Simulation summary

At the r²SCAN+rVV10 level, Cs6PdSb2 (R-3m) shows an average Cs Bader charge of 0.63 e, an average Pd Bader charge of -0.80 e and an average Sb Bader charge of -1.48 e.
At the r²SCAN+rVV10 level, Ba2InBiP (P21/m) shows an average Ba Bader charge of 1.30 e, an average In Bader charge of -0.03 e, an average Bi Bader charge of -1.02 e and an average P Bader charge of -1.55 e.
According to r²SCAN, Pd4AgAu5 (P4/mmm) has an average Pd Bader charge of 0.10 e, an average Ag Bader charge of 0.28 e and an average Au Bader charge of -0.13 e.
According to r²SCAN+rVV10, PaHCl6 (P-1) has an average Pa Bader charge of 2.66 e, an average H Bader charge of 0.43 e and an average Cl Bader charge of -0.51 e.
According to r²SCAN+rVV10, NbSe2ICl (P-1) has an average Nb Bader charge of 1.62 e, an average Se Bader charge of -0.27 e, an average I Bader charge of -0.43 e and an average Cl Bader charge of -0.65 e.
According to r²SCAN+rVV10, C8H19N3O2SSn2 (P-1) has an average N Bader charge of -1.00 e, an average H Bader charge of 0.04 e, an average Sn Bader charge of 2.06 e, an average C Bader charge of 0.10 e, an average O Bader charge of -1.30 e and an average S Bader charge of -0.12 e.
According to r²SCAN+rVV10, Ag5Te3 (I4/mcm) has an average Ag Bader charge of 0.13 e and an average Te Bader charge of -0.22 e.
According to r²SCAN, Zr2Mo3Ge4 (P21/c) has an average Zr Bader charge of 1.48 e, an average Mo Bader charge of 0.26 e and an average Ge Bader charge of -0.93 e.